At the r2SCAN+rVV10 level, Mg1 S4 Sn1 Tl2 (I-42m) shows a convex hull distance ΔE_hull of 30 meV atom⁻¹, a cohesive energy per atom of 3.57 eV per atom, a crystallographic density Dx of 5.66 g/cm3 and a formation energy E_f calculated with spin–orbit coupling (SOC) of -0.744 eV per atom.
According to DFT (r2SCAN), Na2LaPuS4 (P2/m) has a convex hull distance ΔE_hull of 3 meV atom⁻¹, a cohesive energy per atom of 4.67 eV per atom, a crystallographic density Dx of 4.67 g/cm3 and a formation energy E_f calculated with spin–orbit coupling (SOC) of -2.021 eV per atom.
At the r2SCAN+rVV10 level, Li2Pd(OH)6·2H2O (P21/c) shows a convex hull distance ΔE_hull of 0.0 meV atom⁻¹, a cohesive energy per atom of 3.75 eV per atom and a crystallographic density Dx of 2.75 g/cm3.
At the r2SCAN+U level, SrYCoO4 (I4mm) shows a convex hull distance ΔE_hull of 54 meV atom⁻¹ and a crystallographic density Dx of 5.99 g/cm3.
At the r2SCAN+rVV10 level, Pb1 Sn1 Te2 (P4/mmm) shows a convex hull distance ΔE_hull of 8 meV atom⁻¹, a cohesive energy per atom of 3.27 eV per atom, a crystallographic density Dx of 7.31 g/cm3 and a formation energy E_f calculated with spin–orbit coupling (SOC) of -0.330 eV per atom.
At the DFT (r2SCAN) level, alpha-PbO2-type SnO2 (Pbcn) shows a convex hull distance ΔE_hull of 17 meV atom⁻¹, a cohesive energy per atom of 4.83 eV per atom, a crystallographic density Dx of 7.03 g/cm3 and a formation energy E_f calculated with spin–orbit coupling (SOC) of -1.844 eV per atom. When SnO2 (P42/mnm) is measured, the formation enthalpy is -577.6 kJ/mol (298 K). When SnO2 (phase not stated) is measured, the density is 6950 kg/m³ (tetragonal). When SnO2 (tetragonal, P42/mnm) is measured, the cohesive energy is 4.77 eV per atom (atomization enthalpy at 298 K, thermochemical cycle).
At the DFT (r2SCAN) level, Ag3Sb3O6(PO4)2 (P21/c) shows a convex hull distance ΔE_hull of 0.0 meV atom⁻¹, a cohesive energy per atom of 4.40 eV per atom, a crystallographic density Dx of 5.91 g/cm3 and a formation energy E_f calculated with spin–orbit coupling (SOC) of -1.539 eV per atom.
At the DFT (r2SCAN) level, CsP2AtO8 (C2/m) shows a convex hull distance ΔE_hull of 0.0 meV atom⁻¹, a crystallographic density Dx of 4.30 g/cm3 and a formation energy E_f calculated with spin–orbit coupling (SOC) of -1.755 eV per atom.
According to DFT (r2SCAN), Ag1 Bi1 O1 S1 (P4/nmm) has a convex hull distance ΔE_hull of 11 meV atom⁻¹, a cohesive energy per atom of 3.44 eV per atom, a crystallographic density Dx of 8.48 g/cm3 and a formation energy E_f calculated with spin–orbit coupling (SOC) of -0.594 eV per atom.
According to DFT (r2SCAN), Ba3 O15 Ta4 Ti1 (Pc) has a convex hull distance ΔE_hull of 7 meV atom⁻¹, a cohesive energy per atom of 7.01 eV per atom, a crystallographic density Dx of 7.50 g/cm3 and a formation energy E_f calculated with spin–orbit coupling (SOC) of -3.301 eV per atom.
According to r2SCAN+rVV10, Cl3 I3 Te1 Tl8 (R-3m) has a convex hull distance ΔE_hull of 60 meV atom⁻¹, a cohesive energy per atom of 2.76 eV per atom, a crystallographic density Dx of 6.54 g/cm3 and a formation energy E_f calculated with spin–orbit coupling (SOC) of -0.707 eV per atom.
According to r2SCAN+U+rVV10, Cr1 I8 Li6 (I4/mmm) has a convex hull distance ΔE_hull of 7 meV atom⁻¹, a crystallographic density Dx of 4.39 g/cm3 and a formation energy E_f calculated with spin–orbit coupling (SOC) of -1.184 eV per atom.
According to r2SCAN+rVV10, C13H12O3 (P21) has a convex hull distance ΔE_hull of 227 meV atom⁻¹, a cohesive energy per atom of 5.07 eV per atom and a crystallographic density Dx of 1.38 g/cm3.
According to r2SCAN+rVV10, K1 S4 Sr1 Ta1 (P21/m) has a convex hull distance ΔE_hull of 0.0 meV atom⁻¹, a cohesive energy per atom of 5.02 eV per atom, a crystallographic density Dx of 3.69 g/cm3 and a formation energy E_f calculated with spin–orbit coupling (SOC) of -1.663 eV per atom.
At the r2SCAN+rVV10 level, Ca2 Ge1 Se4 (Ama2) shows a convex hull distance ΔE_hull of 36 meV atom⁻¹, a cohesive energy per atom of 4.18 eV per atom and a crystallographic density Dx of 4.27 g/cm3.
According to r2SCAN+rVV10, Ba1 S4 Sb2 (Cmcm) has a convex hull distance ΔE_hull of 102 meV atom⁻¹, a cohesive energy per atom of 3.79 eV per atom, a crystallographic density Dx of 4.70 g/cm3 and a formation energy E_f calculated with spin–orbit coupling (SOC) of -0.905 eV per atom.
At the r2SCAN+rVV10 level, Cu(C3H4O3N)2·2H2O (P-1) shows a convex hull distance ΔE_hull of 250 meV atom⁻¹, a cohesive energy per atom of 4.42 eV per atom and a crystallographic density Dx of 2.03 g/cm3.
According to DFT (r2SCAN), Cs1 Np1 O5 Rb2 (Immm) has a convex hull distance ΔE_hull of 0.0 meV atom⁻¹, a cohesive energy per atom of 4.71 eV per atom, a crystallographic density Dx of 5.56 g/cm3 and a formation energy E_f calculated with spin–orbit coupling (SOC) of -2.446 eV per atom.
According to r2SCAN+rVV10, C6H11N3 (C2/c) has a convex hull distance ΔE_hull of 141 meV atom⁻¹, a cohesive energy per atom of 4.43 eV per atom and a crystallographic density Dx of 1.29 g/cm3.
According to r2SCAN+U+rVV10, Ca1 Cl6 Mn1 Tl1 (P-3) has a convex hull distance ΔE_hull of 58 meV atom⁻¹, a crystallographic density Dx of 3.48 g/cm3 and a formation energy E_f calculated with spin–orbit coupling (SOC) of -1.711 eV per atom.
According to DFT (r2SCAN), Fr1 O8 Se2 Tl1 (R-3) has a convex hull distance ΔE_hull of 0.0 meV atom⁻¹, a crystallographic density Dx of 5.41 g/cm3 and a formation energy E_f calculated with spin–orbit coupling (SOC) of -0.955 eV per atom.
At the DFT (r2SCAN) level, La2CdPtO6 (P21/c) shows a convex hull distance ΔE_hull of 0.0 meV atom⁻¹, a cohesive energy per atom of 5.54 eV per atom, a crystallographic density Dx of 8.26 g/cm3 and a formation energy E_f calculated with spin–orbit coupling (SOC) of -2.381 eV per atom.
According to r2SCAN+rVV10, C10H13BrO4S (P-1) has a convex hull distance ΔE_hull of 228 meV atom⁻¹, a cohesive energy per atom of 4.55 eV per atom and a crystallographic density Dx of 1.84 g/cm3.
At the r2SCAN+U level, Mn1 O8 S2 Tl1 (P-1) shows a convex hull distance ΔE_hull of 0.0 meV atom⁻¹, a crystallographic density Dx of 4.48 g/cm3 and a formation energy E_f calculated with spin–orbit coupling (SOC) of -1.625 eV per atom.
According to DFT (r2SCAN), H4 K1 Mg1 Rb1 (Cmcm) has a convex hull distance ΔE_hull of 3 meV atom⁻¹, a cohesive energy per atom of 2.14 eV per atom and a crystallographic density Dx of 2.20 g/cm3.
According to DFT (r2SCAN), Ba1 N2 Zr1 (P4/nmm) has a convex hull distance ΔE_hull of 0.0 meV atom⁻¹, a cohesive energy per atom of 5.86 eV per atom and a crystallographic density Dx of 5.83 g/cm3.
According to DFT (r2SCAN), B1 Ba2 Br1 O3 (P-3m1) has a convex hull distance ΔE_hull of 0.0 meV atom⁻¹, a cohesive energy per atom of 5.84 eV per atom and a crystallographic density Dx of 4.68 g/cm3.
According to DFT (r2SCAN), Cu1 Li2 S4 Si1 (Pmn21) has a convex hull distance ΔE_hull of 69 meV atom⁻¹, a cohesive energy per atom of 3.86 eV per atom and a crystallographic density Dx of 2.55 g/cm3.
At the DFT (r2SCAN) level, Ho1 K1 Mo2 O8 (Pbcn) (remark: 4f levels left out) shows a convex hull distance ΔE_hull of 0.0 meV atom⁻¹ and a crystallographic density Dx of 4.72 g/cm3.
According to r2SCAN+rVV10, Br4 In1 Na1 Sr1 (Imma) has a convex hull distance ΔE_hull of 90 meV atom⁻¹, a cohesive energy per atom of 3.34 eV per atom and a crystallographic density Dx of 3.74 g/cm3.
According to r2SCAN+rVV10, (H3O)Sc(H5O2)F5·2H2O (Pc) has a convex hull distance ΔE_hull of 0.0 meV atom⁻¹, a cohesive energy per atom of 3.97 eV per atom and a crystallographic density Dx of 1.89 g/cm3.
According to DFT (r2SCAN), Be2 N2 Sr1 (I4/mcm) has a convex hull distance ΔE_hull of 0.0 meV atom⁻¹, a cohesive energy per atom of 5.02 eV per atom and a crystallographic density Dx of 3.75 g/cm3.